DFT results

DFT-r2SCAN run on In2CS in P-4m2 finished: density = 5.469 g/cm³, mean distance to the closest neighbouring atom = 2.300 Å, lattice parameter along the a axis = 3.830 Å, c = 5.664 Å, In-site bond length averaged over the 2 nearest neighbours = 2.204 Å
DFT-r2SCAN run on sulvanite (VCu3S4) finished: highest polar LO phonon frequency = 459 cm-1